Simulation summary

According to r²SCAN, orthorhombic HfNZr2 (space group #36) has a γ (most stable face and termination) of 1.74 J/m² and a work function ϕ of the energetically favoured termination of the easiest-to-form crystal face of 3.33 eV.